{"formula": "Sc3Mg2Pd", "sg": "Cmmm", "xc": "DFT-r2SCAN", "E_form [eV atom⁻¹]": -0.32}
{"formula": "TaV5", "sg": "P-3m1", "xc": "DFT-HSE06", "remark": "doubtful: it includes the strain energy of another functional's geometry", "E_form [eV atom⁻¹]": 0.04}